DFT results

Within r2SCAN with HSE06's shift, amorphous 53HfO2–47MgO (mol%) (remark: a learned potential made the glass) is found to have a calculated optical band gap (Tauc) of 5.528 eV and a real part of the refractive index at 633 nm of 1.943. amorphous Zr56Zn35Al9 oxide was studied in r2SCAN with HSE06's shift (remark: a learned potential made the glass), where its calculated optical band gap (Tauc) equals 4.982 eV and its real part of the refractive index at 633 nm equals 2.082.